Formula & Space group & Theory & Result \\
\hline
La$_{2}$MgNi$_{3}$Sn$_{4}$ & P$\bar{4}$m2 & r2SCAN meta-GGA & N(E$_{F}$) including spin-orbit coupling 0.47 per eV per atom \\
Ti$_{5}$VIr$_{2}$ & P$\bar{4}$m2 & r2SCAN meta-GGA & N(E$_{F}$) including spin-orbit coupling 0.82 per eV per atom; cohesive energy with SOC 5.69 eV atom⁻¹ \\
Hf5Ru4Au & P4/mmm & r2SCAN meta-GGA & N(E$_{F}$) including spin-orbit coupling 0.32 per eV per atom \\
HfTiAs & I4/mmm & r2SCAN meta-GGA & N(E$_{F}$) including spin-orbit coupling 0.44 per eV per atom \\
PbCl3 & Pmmn & r2SCAN+rVV10 & N(E$_{F}$) including spin-orbit coupling 0.11 per eV per atom \\
MgPd$_{3}$Pt$_{6}$ & P2$_{1}$/m & r2SCAN meta-GGA & N(E$_{F}$) including spin-orbit coupling 1.17 per eV per atom \\
RbRa$_{4}$O$_{5}$ & C2/m & r2SCAN meta-GGA & N(E$_{F}$) including spin-orbit coupling 0.45 per eV per atom \\
ZrTa$_{2}$ & Fd$\bar{3}$m & r2SCAN meta-GGA & N(E$_{F}$) including spin-orbit coupling 1.84 per eV per atom; cohesive energy with SOC 6.79 eV atom⁻¹ \\
HfMnGa & Amm2 & r2SCAN meta-GGA & N(E$_{F}$) including spin-orbit coupling 0.59 per eV per atom \\
Sr$_{2}$AgAu$_{3}$Sn$_{4}$ & P$\bar{4}$m2 & r2SCAN meta-GGA & N(E$_{F}$) including spin-orbit coupling 0.36 per eV per atom \\
SrScPt2Cu & I-4m2 & r2SCAN meta-GGA & N(E$_{F}$) including spin-orbit coupling 0.45 per eV per atom \\
Ca$_{2}$Ir$_{3}$PdGe$_{4}$ & P$\bar{4}$m2 & r2SCAN meta-GGA & N(E$_{F}$) including spin-orbit coupling 0.56 per eV per atom \\
BaAu5Si2 & Immm & r2SCAN meta-GGA & N(E$_{F}$) including spin-orbit coupling 0.30 per eV per atom \\
PtAlO4 & I41md & r2SCAN meta-GGA & N(E$_{F}$) including spin-orbit coupling 0.17 per eV per atom; cohesive energy with SOC 5.05 eV atom⁻¹ \\
La2EuRhPt2Pb3 & Amm2 & r2SCAN meta-GGA & N(E$_{F}$) including spin-orbit coupling 0.79 per eV per atom \\
CuAuSe$_{2}$ & C2/m & r2SCAN+rVV10 & N(E$_{F}$) including spin-orbit coupling 0.22 per eV per atom \\